- In2PbTe in I-42d: r2SCAN+rVV10, harmonic band-edge frequency ratio f_upper/f_lower of the first phononic bandgap calculated with r2SCAN (1 if no gap exists) 1.09, r2SCAN zero-point vibrational energy 17.4 meV per atom, r2SCAN phonon entropy S_ph(298 K) 202.8 J/(mol K)
- α-CoV2O6 in C2/m: harmonic phonons in HSE06 (with PBEsol+U's Born charges) vibrational contribution to the entropy at T = 298 K at the HSE06 level 174.6 J/(mol K), harmonic vibrational specific heat C_v at T = 298 K calculated with HSE06 162.0 J/(mol K), HSE06 ratio of the top to the bottom of the first phonon gap (1 if gapless) 1.06, HSE06 hybrid-functional frequency of the top Gamma-point mode excluding the LO shift 1030 cm^-1, HSE06 most negative phonon frequency (0 if no imaginary modes) 0 cm^-1, lowest HSE06 optical phonon frequency at Γ (negative if imaginary) 82 cm^-1
- low-temperature Mg2NiH4: DFT (r2SCAN) S_vib at 50 K 4.9 J/(mol K), S_vib at 100 K 23.1 J/(mol K), S_vib at 200 K 63.7 J/(mol K), S_vib at 298 K 98.7 J/(mol K), S_vib at 600 K 181.3 J/(mol K), S_vib at 1000 K 256.2 J/(mol K)
- La2Pd2Pt6Sb in Amm2: DFT (r2SCAN) energy above the convex hull 22 meV per atom, cohesive energy E_c 5.65 eV/atom, density of states at the Fermi level 0.45 per eV per atom, band value of the electronic specific heat coefficient 11.7 mJ/(mol K²), ρ 13.52 g/cc, formation energy per atom including spin-orbit coupling -0.825 eV/atom
- Sr2Rh3Sb in P63/mmc: DFT (r2SCAN) energy above the convex hull 98 meV per atom, cohesive energy E_c 4.25 eV/atom, density of states at the Fermi level 0.58 per eV per atom, band value of the electronic specific heat coefficient 8.16 mJ/(mol K²), ρ 8.20 g/cc, formation energy per atom including spin-orbit coupling -0.504 eV/atom
- Ti3AlN4 in Pm-3m: DFT (PBEsol) average linear CTE at 300 K 7.273 ppm/°C, Grüneisen constant γ at 300 K 1.885, isobaric heat capacity C_p at T = 300 K 148.08 J/(mol K), standard entropy at 298.15 K 116.16 J/(mol K)
- ordered ZnIn1.5Ga3.5 in P2/m: DFT (r2SCAN) energy above the convex hull 104 meV per atom, cohesive energy E_c 2.40 eV/atom, density of states at the Fermi level 0.37 per eV per atom, band value of the electronic specific heat coefficient 5.16 mJ/(mol K²), ρ 6.57 g/cc
- CsMgBr3 in P63/mmc: r2SCAN+rVV10 Cv (T = 50 K) 66.0 J/(mol K), Cv (T = 100 K) 97.5 J/(mol K), Cv (T = 200 K) 116.0 J/(mol K), Cv (T = 298 K) 120.5 J/(mol K), Cv (T = 600 K) 123.5 J/(mol K), Cv (T = 1000 K) 124.5 J/(mol K)
- Ni2VGe in P4/mmm: DFT (r2SCAN) energy above the convex hull 103 meV per atom, cohesive energy E_c 4.69 eV/atom, density of states at the Fermi level 0.53 per eV per atom, band value of the electronic specific heat coefficient 5.00 mJ/(mol K²), ρ 8.25 g/cc
- CaCu5-type YNi5: PBEsol+DMFT at 600 K with a fixed double counting magnetic-ion contribution to the states at the poorer edge of the DMFT gap (0 if there is no gap or a wide band sets it) 0.00 %, electronic heat capacity coefficient by DMFT 35.4 mJ/(mol K²) [measured: Sommerfeld coefficient 36.42 mJ/(mol K²) (Haucke compound, polycrystal, low-temperature calorimetry)]
- CoNi2Ir in Pmm2: DFT (r2SCAN) energy above the convex hull 40 meV per atom, cohesive energy E_c 5.27 eV/atom, density of states at the Fermi level 1.06 per eV per atom, band value of the electronic specific heat coefficient 10.00 mJ/(mol K²), ρ 13 g/cc, formation energy per atom including spin-orbit coupling 0.010 eV/atom
- Mg3Pd12In in P4/mmm: DFT (r2SCAN) energy above the convex hull 17 meV per atom, cohesive energy E_c 4.01 eV/atom, density of states at the Fermi level 0.85 per eV per atom, band value of the electronic specific heat coefficient 32.0 mJ/(mol K²), ρ 9.88 g/cc
- WCoGe(10-10) surface in P-62m, 10.4 Å thick: PBEsol+DMFT (remark: doubtful: the cells may differ in a second way, such as a distortion that only some of them made, so their differences needn't come from the stated change) Sommerfeld coefficient 11.097 mJ/(mol K²)
- Mo2Al3 in Fdd2: PBEsol+DMFT Sommerfeld coefficient 8.915 mJ/(mol K²)
- Zr5NiZn4 in P4/mmm: DFT (r2SCAN) energy above the convex hull 40 meV per atom, cohesive energy E_c 4.21 eV/atom, density of states at the Fermi level 0.42 per eV per atom, band value of the electronic specific heat coefficient 10.0 mJ/(mol K²), ρ 7.17 g/cc
- MnSnSb in Fddd: DFT (r2SCAN) energy above the convex hull 180 meV per atom, cohesive energy E_c 2.99 eV/atom, density of states at the Fermi level 0.57 per eV per atom, band value of the electronic specific heat coefficient 4.02 mJ/(mol K²), ρ 7.66 g/cc, formation energy per atom including spin-orbit coupling 0.028 eV/atom
- La7CoPt4 in Cm: DFT (r2SCAN) energy above the convex hull 57 meV per atom, cohesive energy E_c 5.43 eV/atom, density of states at the Fermi level 0.71 per eV per atom, band value of the electronic specific heat coefficient 20.0 mJ/(mol K²), ρ 8.71 g/cc, formation energy per atom including spin-orbit coupling -0.819 eV/atom
- ScIr2Si in Cmcm: DFT (r2SCAN) energy above the convex hull 123 meV per atom, cohesive energy E_c 6.67 eV/atom, density of states at the Fermi level 0.64 per eV per atom, band value of the electronic specific heat coefficient 6.08 mJ/(mol K²), ρ 12.44 g/cc, formation energy per atom including spin-orbit coupling -0.924 eV/atom
- La3Ru2Ge7 in Cmmm: DFT (r2SCAN) energy above the convex hull 59 meV per atom, cohesive energy E_c 4.96 eV/atom, density of states at the Fermi level 0.41 per eV per atom, band value of the electronic specific heat coefficient 11.8 mJ/(mol K²), ρ 7.34 g/cc
- AgZnF5 in P-1: DFT (r2SCAN) S_vib at 50 K 24.5 J/(mol K), S_vib at 100 K 65.8 J/(mol K), S_vib at 200 K 138.6 J/(mol K), S_vib at 298 K 194.6 J/(mol K), S_vib at 600 K 306.6 J/(mol K), S_vib at 1000 K 393.4 J/(mol K)
- TiTa2Mn in P4/mmm: DFT (r2SCAN) energy above the convex hull 66 meV per atom, cohesive energy E_c 5.96 eV/atom, density of states at the Fermi level 0.89 per eV per atom, band value of the electronic specific heat coefficient 8.40 mJ/(mol K²), ρ 12.22 g/cc, formation energy per atom including spin-orbit coupling -0.016 eV/atom
- Ba2SmReO6 in Fm-3m: DFT (r2SCAN) energy above the convex hull 0.0 meV per atom, density of states at the Fermi level 0.40 per eV per atom, band value of the electronic specific heat coefficient 9.5 mJ/(mol K²), ρ 7.70 g/cc, total magnetic moment μ_tot excluding 4f electrons 0.00 μB per formula unit, formation energy per atom including spin-orbit coupling -2.854 eV/atom
- LaNiGa3 in I4mm: PBEsol+DMFT Sommerfeld coefficient 5.675 mJ/(mol K²)
- Ni2PtAu in P4/mmm: DFT (r2SCAN) energy above the convex hull 74 meV per atom, cohesive energy E_c 4.61 eV/atom, density of states at the Fermi level 0.96 per eV per atom, band value of the electronic specific heat coefficient 9.08 mJ/(mol K²), ρ 15.58 g/cc, formation energy per atom including spin-orbit coupling -0.013 eV/atom
- Ti2CrCoIr2Ga2 in P-4m2: DFT (r2SCAN) energy above the convex hull 0.0 meV per atom, cohesive energy E_c 5.37 eV/atom, density of states at the Fermi level 0.15 per eV per atom, band value of the electronic specific heat coefficient 2.72 mJ/(mol K²), ρ 10.94 g/cc, formation energy per atom including spin-orbit coupling -0.671 eV/atom
- LaPd3B in Pm-3m: PBEsol+DMFT Sommerfeld coefficient 8.630 mJ/(mol K²)
- Ru2CuAl3 in P4/mmm: PBEsol+DMFT Sommerfeld coefficient 4.284 mJ/(mol K²)
- ordered MgGa3.75Al0.25 in P4/mmm: DFT (r2SCAN) energy above the convex hull 88 meV per atom, cohesive energy E_c 2.66 eV/atom, density of states at the Fermi level 0.36 per eV per atom, band value of the electronic specific heat coefficient 4.25 mJ/(mol K²), ρ 5.49 g/cc
- Sr2RhZn3Ge4 in P-4m2: DFT (r2SCAN) energy above the convex hull 82 meV per atom, cohesive energy E_c 3.34 eV/atom, density of states at the Fermi level 0.46 per eV per atom, band value of the electronic specific heat coefficient 10.7 mJ/(mol K²), ρ 6.39 g/cc
- CuGaAl2O5 in P21/m: PET-MAD, harmonic, on a structure that the potential relaxed and DFT didn't first phononic band gap edge ratio from a machine-learned interatomic potential (upper/lower, 1 when there is no gap) 1, ZPE (MLIP) 79.6 meV per atom, vibrational entropy at 298 K by a learned potential 136.8 J/(mol K)
- Sr2InRhO6 in Fm-3m: DFT (r2SCAN) energy above the convex hull 37 meV per atom, cohesive energy E_c 4.84 eV/atom, density of states at the Fermi level 0.41 per eV per atom, band value of the electronic specific heat coefficient 9.7 mJ/(mol K²), ρ 6.20 g/cc
- ordered Hf0.5Zr0.5As in P63mc: DFT (r2SCAN) energy above the convex hull 0.0 meV per atom, cohesive energy E_c 5.69 eV/atom, density of states at the Fermi level 0.32 per eV per atom, band value of the electronic specific heat coefficient 1.48 mJ/(mol K²), ρ 8.65 g/cc, formation energy per atom including spin-orbit coupling -1.246 eV/atom